DFT results

* HfZrTi2Ta4Ge4 in Amm2: HSEsol+SOC unit cell volume 415.8 Å³, number of atoms in the cell 24
* NaN3 in C2/m: AM05 unit cell volume (8 atoms) 122.3 Å³
* vanadium tungsten germanide (VW₄Ge₃) in I4/mcm: DFT (PBEsol) unit cell volume 467.4 Å³, number of formula units Z 4, volume per atom 14.61 Å³
* Ag2Au2Sn in Cm: DFT (r2SCAN) unit cell volume 185.5 Å³, number of formula units Z 2